compound, space group, functional, result
HfIn2, "Pnma, orthorhombic", DFT-r2SCAN, cell volume per atom 22 A^3/atom
As2InK3O8, "C2/m, monoclinic", DFT-r2SCAN, conduction-band effective mass 0.48 m0